[r2SCAN] CuAgAl2 in Cmcm: spectral extent of optical hyperbolicity = 0.00 eV, ⟨ε2^inter⟩ (800–2500 nm) = 50
[WC] tetragonal RbMgLiTe2 in I-4m2: me* = 0.20 m0
[r2SCAN+rVV10 with HSE06 band edges] 1L-WSTe/1L-MoSeS (remark: unreliable, as it has next to no gap; this method failed a lab check: barrier for holes): barrier height for holes going from the bottom layer to the top layer = -1.426 eV
[r2SCAN] hexagonal La3Rh2PdSn3 in P-62m: shear elastic modulus = 39.4 GPa, modulus of elasticity in tension = 104 GPa, Poisson ratio = 0.32, mass density = 8.60 g/cm^3, incompressibility K = 95.9 GPa, Ranganathan–Ostoja-Starzewski anisotropy index = 0.11
[LDA] orthorhombic GeS2 in Ibam, on the lattice of SiS2 (remark: without LO-TO splitting): maximum zone-center phonon frequency (no LO-TO splitting) = 461 cm⁻¹
[r2SCAN+rVV10 with HSE06 band edges] cubic ZnSe(110) with a cubic Ni3Ge(110) overlayer (remark: this method failed a lab check: a barrier's change between two metals on one substrate): n-type barrier height = 0.96 eV, p-type barrier height = 1.38 eV
[r2SCAN] tetragonal K3BeH5 in I4/mcm: VB1–VB2 splitting = 0.64 eV
[r2SCAN] (0001)-oriented hexagonal ZrRu6P4 surface in P-6m2, top layer Ru3P3, then ZrRu3P and, on the other side, top layer ZrRu3P, then Ru3P3: average surface energy = 2.57 J m⁻², mean tensile surface stress averaged over in-plane directions = 1.8 N/m